Formula  Space group  Case  experiment  Theory  Remark  Magnetic moment per atom [μ_B/atom]
Cs2SrMnCl6  Fm-3m  -  -  r2SCAN+U+rVV10  -  0.0
MnRbCs$_2$F$_6$  I4/m  -  -  r2SCAN+U  -  0.4
RhCoHfMg  P4mm  -  -  r2SCAN  -  0.0
BiGa(BO3)2  C2  -  -  HSE06  -  0.0
Zr$_4$MgO$_9$  P4/n  -  -  HSE06  -  0.0
GdHf16(PN4)(CN2)9N14  P3  -  -  r2SCAN  the magnetic order is undecided  0.1
V2MoO7  P21/c  -  -  r2SCAN+U+rVV10  -  0.0
CaFe$_2$O$_{10}$P$_2$  Fddd  -  -  r2SCAN+U  -  0.5
Zr$_2$ULi$_2$S$_6$  C2/m  -  -  r2SCAN  -  0.0
ZnSiBi$_2$  I$\bar{4}$2d  -  -  r2SCAN+rVV10  -  0.0
HgIn2Te2  P21/m  -  -  r2SCAN  -  0.0
Y$_3$SbO$_7$  P2$_1$/c  -  -  r2SCAN+rVV10  -  0.0
VBiSr$_2$O$_6$  Cmc2$_1$  -  -  r2SCAN+U  -  0.0
Rh2O3(II)-type iron sesquioxide  -  -1.5% biaxial strain in the (100) plane  unstrained Fe2O3 (γ): saturation moment per atom 0.472 μB (4.2 K)  PBEsol  -  0.4
Ti6CrMn5  Cmmm  -  -  PBEsol  -  0.1
Hf2TiGeO8  I-4  -  -  r2SCAN  -  0.0
Pd$_6$CoFe  P4/mmm  -  -  r2SCAN  -  0.9
CoF$_2$·2H$_2$O  P$\bar{1}$  -  -  r2SCAN+U+rVV10  -  0.0
USc$_3$K$_3$Se$_8$  R$\bar{3}$m  -  -  r2SCAN+rVV10  -  0.1
WRhBaO$_6$  P312  -  -  LDA+SOC  -  0.1
Ag3RuF7  Cm  -  -  r2SCAN  -  0.0
ThMnBa$_3$S$_6$  R$\bar{3}$c  -  -  r2SCAN+rVV10  -  0.0
PuY$_3$Rb$_4$Te$_8$  R$\bar{3}$m  -  -  r2SCAN+rVV10  -  0.0
La3Ga2Si  Pnma  -  -  r2SCAN  -  0.2
FeNi9Cu2  P4/mmm  -2.4% uniaxial strain along [001]  -  PBEsol  -  0.6
HfTe$_4$  P2$_1$/m  -  -  vdW-DF3-opt2  -  0.0
VCrGe2O8  Imm2  -  -  LDA  -  0.2
RuSn$_2$Se$_6$  I4/mmm  -  -  r2SCAN+rVV10  -  0.0
PtPd$_6$IrCo$_2$  P4/nmm  -  -  r2SCAN  -  0.0
Sn$_2$Au$_2$CeBa  P$\bar{3}$m1  -  -  r2SCAN  -  0.0
Ca3CuIrO6  C2/c  -  -  r2SCAN  -  0.0
PdRh$_2$Ni  P4/mmm  -  -  r2SCAN  -  0.8